Calculated properties

hexagonal Ta2CP [#194], spin-orbit: if heavy
functional: the Boltzmann equation for a metal (on r2SCAN's electron-phonon coupling, with PBEsol's spin-orbit correction)
phonon contribution to the electrical resistivity at 300 K: 17.88 μΩ-cm
phonon-limited resistivity at 300 K along the most conductive direction (r2SCAN, with any spin-orbit correction): 16.64 μΩ-cm
r2SCAN electrical resistivity anisotropy ratio (max/min, including any SOC correction): 1.12
electron λ_mfp (300 K, r2SCAN, any SOC correction applied): 7.3 nm
Drude relaxation time at 300 K (r2SCAN, with any spin-orbit correction): 9.2 fs
r2SCAN resistivity of a square wire of width 8 nm at 300 K, including any spin-orbit correction: 29.2 μΩ-cm

rhombohedral Mg2NiCu3 [#166], spin-orbit: if heavy
functional: phonons alone in r2SCAN, at 300 K
phonon contribution to the electrical resistivity at 300 K: 7.01 μΩ-cm
electron λ_mfp (300 K, r2SCAN, any SOC correction applied): 18.8 nm